First-principles data

r²SCAN+rVV10 predicts that 1L-WSSe (Se side down) supported on Td-WTe₂ has a Wad (unrelaxed) of 0.272 J m-2, an equilibrium interlayer distance deq of 3.539 Å, a contact work function of 4.487 eV and a change in vacuum level upon adsorption of the 2D material of 0.749 eV.